Simulation summary

| formula | symmetry | functional | resistivity times mean free path along worst axis [×10⁻¹⁶ Ω m²] |
|---|---|---|---|
| Cu2AuSn | Ama2 | DFT (r2SCAN) | 13.4 |